First-principles data

[r²SCAN+rVV10 shifted to the HSE06 gap] Ba3PdAs2 (Pnma): refractive index at 589 nm (along a) = 3.93, refractive index at 589 nm (along b) = 3.84, refractive index at 589 nm (along c) = 3.97